thallium hexachlorostannate (Fm3̄m) / r2SCAN+rVV10 / conventional cell volume (36 atoms) 961.6 Å³
AlGaSb₂ (P4̄m2) / PET-OMat-S (machine-learned potential) / conventional cell volume 120.6 Å³ / number of atoms in the cell 4